Simulation summary

Calculations on K3Ba3IrO8 (R-3m) with r2SCAN yield a calculated band gap of 0.0 eV.
Calculations on rock-salt EuTe with HSE06+D3 yield a calculated band gap of 0.7 eV. When it is measured, the band gap is 2.06 eV (1.7 K, 4f-5d, optical spectroscopy).
Calculations on AuFeF6 (P-1) with r2SCAN+rVV10 yield a calculated band gap of 0.5 eV.
With DD-r2SCANH with spin-orbit coupling, we obtain for monoclinic Cu2GaAlSe2S2 (No. 5) a calculated band gap of 2.3 eV.
With HSE06, we obtain for monoclinic K4Ag3AuZr2S8 (No. 5) (+0.8% [001] uniaxial strain) a calculated band gap of 2.6 eV.
Calculations on monoclinic Sr2DySbO6 (No. 14) with HSE06 (remark: 4f levels left out) yield a calculated band gap of 5.7 eV.
Calculations on monoclinic InAl4Sb4P (No. 8) with LDA (VWN) yield a calculated band gap of 0.6 eV.
Calculations on monoclinic KIrCl4 (No. 15) with HSE06 yield a calculated band gap of 3.6 eV.
Calculations on orthorhombic MnCd7SeTe7 (No. 25) with HSE06 yield a calculated band gap of 1.5 eV.
With r2SCAN, we obtain for trigonal SrHo2Te3 (No. 164) (remark: 4f levels left out) a calculated band gap of 0.0 eV.
With HSE06, we obtain for monoclinic TlY(SO4)2 (No. 12) a calculated band gap of 6.8 eV.
Calculations on trigonal PtAg2CuIn2 (No. 156) with HSE12s yield a calculated band gap of 0.0 eV.
Calculations on monoclinic Pd8Te2S (No. 12) with r2SCAN yield a calculated band gap of 0.0 eV.
Calculations on tetragonal Sm2O2Te (No. 139) with HSE06 (remark: 4f levels left out) yield a calculated band gap of 2.1 eV.
Calculations on LaMgSi2 (I41/amd) with r2SCAN yield a calculated band gap of 0.0 eV.
Calculations on a (001)-oriented orthorhombic ScHfAg surface (No. 62) (12.0 Å thick) with HSE06 yield a calculated band gap of 0.0 eV.
Calculations on trigonal CaZnS2 (No. 156) with HSE06 yield a calculated band gap of 2.9 eV.
With HSE06, we obtain for tetragonal Cs3Pa2O5F2 (No. 139) a calculated band gap of 0.6 eV.
With r2SCAN+rVV10, we obtain for orthorhombic CoSi (No. 71) (strained +1.12% in shear between [010] and [001]) a calculated band gap of 0.0 eV.
With rVV10, we obtain for monoclinic TiS2Br2 (No. 12) a calculated band gap of 0.9 eV.
Calculations on rhombohedral Rb3U3NpS8 (No. 166) with r2SCAN+rVV10 yield a calculated band gap of 0.0 eV.
Calculations on trigonal Cr2Se3 (No. 163) with HSE06 yield a calculated band gap of 0.0 eV.
Calculations on monoclinic K2Cu2PdBr6 (No. 12) with HSE06 yield a calculated band gap of 1.7 eV.
Calculations on tetragonal Al3As2Sb (No. 119) (-1.5% equibiaxial strain in (001)) with DD-r2SCANH yield a calculated band gap of 1.8 eV.